FeSiO3 (Pbca) / r²SCAN+D4, Reuss's bound, as under hydrostatic pressure / compression modulus: 92 GPa [experiment: bulk modulus = 101 GPa (ferrosilite, 298 K, adiabatic, Voigt-Reuss-Hill average)]
δ1-lithium zinc phosphate / r²SCAN / elastic constant C11: 99.6 GPa / elastic constant C12: 34.2 GPa / elastic constant C13: 45.8 GPa / elastic constant C22: 103 GPa / elastic constant C23: 37.3 GPa / elastic constant C33: 90.0 GPa
amorphous Al53Si27Ba20 oxide / r²SCAN with HSE06's shift (remark: a learned potential made the glass) / calculated E_g (Tauc): 5.90 eV / index of refraction at 633 nm: 1.619
ScZr3 (Pm-3m) / r²SCAN / shear modulus of elasticity: 35 GPa / Young modulus: 91 GPa
Cd7S4TeSe2 (Cm) / HSE / V/N: 27.7 Å³/atom
tetragonal SnO2(101) on a hexagonal MoSe2(0001) substrate / r²SCAN+rVV10 / interfacial work of separation: 0.492 J m⁻² / shortest nearest-neighbour distance across the interface: 2.88 Å / dipole potential step across the interface: 0.773 eV
BaGe5 (Imma) / r²SCAN / net transport spin polarization along the majority-spin direction: 0.00 % / lowest intraband plasma frequency over all polarization directions: 1.81 eV / maximum plasma frequency over all directions: 7.73 eV / resistivity × mean free path (ρλ): 21.8 10⁻¹⁶ Ω m² / ρλ along the best axis: 9.0 10⁻¹⁶ Ω m² / ρ_0λ along the worst transport axis: 109.9 10⁻¹⁶ Ω m²
SrCaSi2 (Amm2) / r²SCAN / average Bader volume of Sr: 20.6 Å3 / average Bader volume of Ca: 15.8 Å3 / average Bader volume of Si: 33.3 Å3
In(SeO3)(OH) (P-1), Cl on O's site, site 2i at 0.35 0.88 0.31 / r²SCAN with HSE06 band edges / luminescence band width at 300 K for capture of a hole by the defect with charge 0: 0.84 eV
V6PtAl (Pm-3) / r²SCAN / magnitude of the spin contribution to the vanadium magnetic moment in the presence of SOC: 0.10 μ_B
CrGeS3 (R-3) / r²SCAN+rVV10 / elastic constant C15: -5.1 GPa
Sc4P3Te (P63/mmc) / r²SCAN / density of states at the Fermi energy including spin-orbit interaction: 0.20 per eV per atom
4H-tin disulfide, Sb_Sn / r²SCAN+rVV10 with HSE06 band edges / N_unpaired (q = +1): 0.00 / N_unpaired (q = 0): 1 / N_unpaired (q = -1): 0.00
Ag2CuSnSe4 (I-42m), (100) surface, slab thickness = 5.7 Å / r²SCAN / work function: 5.21 eV
SrAgAsO4 (Imma) / r²SCAN / effective mass of holes in the a direction: 0.68 m0 / hole effective mass along c: 1.9 m0 / b-axis hole mass m_h,b: 2.8 m0
SrNiP2 (Cmcm) / r²SCAN / average Bader volume of Sr: 16.8 Å3 / average Bader volume of Ni: 12.5 Å3 / average Bader volume of P: 20.4 Å3